Computed values

Task: estimate the r²SCAN with hybrid band edges result for the interface between a-Ta$_{0.7}$Y$_{0.3}$O$_{2.2}$ and GaN (remark: a learned potential made the glass).
Answer: hole injection barrier 1.24 eV

Task: estimate the r²SCAN with HSE06 band edges result for O$_\text{i}$ in 2H delafossite CuAlO$_{2}$ (remark: further charges may be stable).
Answer: 0–0 transition energy for hole capture starting from charge state -1 2.11 eV, d$_{FC}$ (hole capture, initial charge state -1) 0.50 eV, average vibrational quantum for hole capture by a center of charge -1 54 meV, lower bound on the electron–phonon coupling strength (Huang–Rhys S) for hole capture at defect charge -1 9.3, classical nonradiative hole-trapping barrier (defect charge -1 before capture) 1.29 eV and peak emission energy E$_{em}$ for hole capture at charge -1 (if radiative) 1.61 eV

Q: What does HSE06+SOC give for holes in MgTi4(PO4)6 (R-3)?
A: The Seebeck coefficient at 900 K and a carrier concentration of 1e+18 cm⁻³ is 725 μV/K, the Seebeck coefficient at 900 K and a carrier concentration of 1e+19 cm⁻³ is 526 μV/K, the Seebeck coefficient at 900 K and a carrier concentration of 1e+20 cm⁻³ is 329 μV/K and the Seebeck coefficient at 900 K and a carrier concentration of 1e+21 cm⁻³ is 135 μV/K.

Task: estimate the HSE06 result for SrPdPuO$_{6}$ (P-31c).
Answer: calculated VBM–CBM gap 2.6 eV

Task: estimate the mBEEF result for V$_\text{Zr}^{0}$ (13-fold site) in Hf$_{5}$Zr$_{3}$N$_{2}$ (C2/c) (40-atom supercell, elemental reference states) (remark: doubtful: it includes the strain energy of another functional's geometry).
Answer: E$_{form}$ 2.8 eV

Q: What does r²SCAN and r²SCAN+rVV10 give for Sb$_{2}$OSe$_{2}$ (C2/m)?
A: The maximum polar LO phonon wavenumber is 620 1/cm.

Q: What does r²SCAN+U give for Fe$_{7}$(PO$_{4}$)$_{6}$ (P-1)?
A: The bulk/shear modulus ratio is 2.09, the longitudinal wave speed c$_{L}$ is 7.13 km/s, the speed of sound (transverse waves) is 3.85 km/s, the average sound speed v$_{avg}$ is 4.30 km/s, the T$_{D}$ is 572 K and the minimum lattice contribution to the thermal conductivity is 1.6 W/(m K).

Q: What does r2SCAN give for PbSc$_{2}$S$_{4}$ (Pnma)?
A: The E$_{f}$ is -1.8 eV/atom.

Q: What does r2SCAN give for Mg$_{2}$CdO$_{2}$(SO$_{4}$) (P-1)?
A: The electric field gradient V$_{zz}$ at Cd is -20.5 ×10²¹ V/m², the Cd-site field-gradient asymmetry parameter is 0.97, the electric field gradient V$_{zz}$ at S is -0.55 ×10²¹ V/m², the S-site field-gradient asymmetry parameter is 0.59, the unsigned quadrupole coupling constant (QCC) of S is 0.919 MHz and the highest S NQR frequency is 0.485 MHz.

Q: What does r2SCAN give for CaNiCuZn (R3m)?
A: The ⟨V$_{Bader}$⟩(Ca) is 15.3 Å³, the ⟨V$_{Bader}$⟩(Ni) is 19.6 Å³, the ⟨V$_{Bader}$⟩(Cu) is 19.2 Å³ and the ⟨V$_{Bader}$⟩(Zn) is 18.6 Å³.

Task: estimate the r2SCAN result for La$_{4}$O$_{4}$Se$_{2}$S (Amm2) (T = 300 K).
Answer: cubic anharmonic force as a percentage of the harmonic force at classical thermal displacements 15, % of heat-carrying phonon scattering from 4ph processes 6 and percentage of κ$_{lat}$ carried by phonon coherences 6

Task: estimate the r2SCAN result for SrMg$_{3}$Al$_{2}$ (C2/m).
Answer: unscreened Drude ħω_p 3.82 eV, minimum unscreened plasma energy over polarizations 2.87 eV, lowest plasmon energy 11.23 eV, Q$_{LSP}$ (−ε′/ε″) at 633 nm 0.23, solar energy absorption of an opaque layer 35 % and VLT (10 nm film) 19 %